With r2SCAN+rVV10 with HSE06 band edges, we obtain for a bilayer with WS2 on top of ZrNI (remark: this method failed a lab check: barrier for holes) a hole barrier from ZrNI into WS2 of 0.464 eV.